crystal  symmetry  functional  result
Ba4NbAs4  P42/nmc  r2SCAN+rVV10  field gradient Vzz (Ba) 3.22 ×10²¹ V/m²; field gradient's asymmetry (Ba) 0.13; quadrupole coupling size (Ba) 18.4 MHz; highest NQR line (Ba) 9.22 MHz; field gradient Vzz (Nb) 0.88 ×10²¹ V/m²; field gradient's asymmetry (Nb) 0.00
rhombohedral Sc₂FeAl₃  R-3m, no. 166  r2SCAN  field gradient Vzz (Sc) 1.02 ×10²¹ V/m²; field gradient's asymmetry (Sc) 0.00; quadrupole coupling size (Sc) 5.41 MHz; highest NQR line (Sc) 1.16 MHz; field gradient Vzz (Fe) 0.22 ×10²¹ V/m²; field gradient's asymmetry (Fe) 0.00
cubic HfFe₄Ag  F-43m, no. 216  r2SCAN  field gradient Vzz (Hf) 0.00 ×10²¹ V/m²; field gradient Vzz (Fe) -6.83 ×10²¹ V/m²; field gradient's asymmetry (Fe) 0.00; field gradient Vzz (Ag) 0.00 ×10²¹ V/m²
tetragonal YNiAs₂  P4/nmm, no. 129  r2SCAN  field gradient Vzz (Y) -1.88 ×10²¹ V/m²; field gradient's asymmetry (Y) 0.00; field gradient Vzz (Ni) 2.55 ×10²¹ V/m²; field gradient's asymmetry (Ni) 0.00; quadrupole coupling size (Ni) 9.99 MHz; highest NQR line (Ni) 4.99 MHz